Crystal & Symmetry & Theory & Atomic volume [Å3/atom] \\
\hline
YNi4Sn & Cmmm & PET-OMat-S (machine-learned potential) & 15.2 \\
tetragonal CaZn$_{12}$ & #139 & r2SCAN meta-GGA & 15.3 \\
trigonal V$_{2}$Ru & #164 & r2SCAN meta-GGA & 13.2 \\
BaCu & R-3m & r2SCAN+rVV10 & 34.8 \\